ZrNI [P21/m] by DFT (LDA) -> cell volume (Z = 4) 271.0 Å³
tetragonal V$_{4}$PdSi$_{5}$ [P4/mmm] by DFT (r2SCAN) -> unit cell volume (10 atoms) 130.4 Å³
Ti2Rh9Ir [P4/mmm] by DFT (r2SCAN) -> unit cell volume 167.2 Å³, number of atoms in the cell 12, volume per atom 13.93 Å³
monoclinic MnCrIr$_{2}$O$_{5}$F$_{3}$ [P2$_{1}$/c] by r2SCAN+U -> cell volume 530.4 Å³, number of atoms in the cell 48
trigonal BaMgAg$_{2}$As$_{2}$O$_{8}$ [P-3] by hybrid DFT (HSE06) -> volume of the unit cell (14 atoms) 192.1 Å³
tetragonal CaMgAu$_{2}$Al [I-4m2] by DFT (r2SCAN) -> volume of the unit cell 211.7 Å³, number of atoms in the cell 10
orthorhombic V$_{3}$WB$_{2}$ [Amm2] by DFT (r2SCAN) -> conventional cell volume 130.6 Å³, number of formula units Z 2, volume per atom 10.88 Å³
Sb8Te3 [R-3m] by optPBE-vdW -> conventional cell volume (hexagonal axes) 1104 Å³, number of atoms in the cell 33
tetragonal BaIrGa [P4/nmm] by DFT (r2SCAN) -> unit-cell volume (Z = 2) 148.9 Å³
LaCuO3 [Ama2] by optB88-vdW -> cell volume (20 atoms) 284.8 Å³
AuAg [I41/amd] by DFT (r2SCAN) -> unit cell volume (8 atoms) 139.2 Å³
orthorhombic TlNbV$_{2}$O$_{8}$ [Pbcm] by DFT (r2SCAN) -> unit cell volume (48 atoms) 735.8 Å³
trigonal Hg$_{4}$S$_{2}$SeTe [P3m1] by Stillinger-Weber (force field) -> unit cell volume (16 atoms) 443.7 Å³
zinc-blende ZnSe by DFT (PBE) -> cell volume (Z = 4) 189.6 Å³
Hf2TiVO8 [Imm2] by SevenNet-l3i5 (machine-learned potential) -> unit cell volume 278.6 Å³, number of formula units Z 2
tetragonal Mg$_{2}$HgZnS$_{4}$ [I-42m] by r2SCAN+rVV10 -> cell volume 356.5 Å³, number of formula units Z 2